Calculated properties

Within DFT (PBEsol), trigonal Ti₂PdNi₃Al₂ (P3m1, trigonal) is found to have a volume of the conventional unit cell (8 atoms) of 108.6 Å³.